| Formula | Symmetry | Method | Calculated band gap with spin-orbit coupling [eV] |
|---|---|---|---|
| Sr4Cu3Au | Pmm2 | DFT (r2SCAN) | 0.00 |